DFT results

Crystal; Space group; Method; Rms displacement along one axis at 0 K (K) [Å]; Rms displacement along one axis at 0 K (O) [Å]; Rms displacement along one axis at 0 K (Br) [Å]
tetragonal K4OBr2; I4/mmm; r²SCAN+rVV10; 0.073; 0.066; 0.060